First-principles data

1. Rb2BaInSb2 in Pmc2_1: r2SCAN+rVV10 average Bader charge of Rb 0.70 e, average Bader charge of Ba 1.28 e, average Bader charge of In 0.03 e, average Bader charge of Sb -1.36 e
2. LiMnTiF6 in P321: r2SCAN+U average Bader charge of Li 0.92 e, average Bader charge of Mn 1.68 e, average Bader charge of Ti 2.22 e, average Bader charge of F -0.80 e
3. MoMn3Pd12 in P4/mmm: r2SCAN meta-GGA average Bader charge of Mo 1.08 e, average Bader charge of Mn 0.96 e, average Bader charge of Pd -0.33 e
4. Ag3Ge5P6 in I-43m: r2SCAN meta-GGA average Bader charge of Ag 0.13 e, average Bader charge of Ge 0.61 e, average Bader charge of P -0.58 e
5. AlNpO3 in R-3c: r2SCAN+U average Bader charge of Al 2.60 e, average Bader charge of Np 2.15 e, average Bader charge of O -1.58 e
6. Cs4Ca3H10 in I4/mmm: r2SCAN meta-GGA average Bader charge of Cs 0.76 e, average Bader charge of Ca 1.51 e, average Bader charge of H -0.76 e
7. α-V3S: r2SCAN meta-GGA average Bader charge of V 0.57 e, average Bader charge of S -1.70 e
8. Zr6Os7Ga16 in Fm-3m: r2SCAN meta-GGA average Bader charge of Zr 1.51 e, average Bader charge of Os -1.48 e, average Bader charge of Ga 0.08 e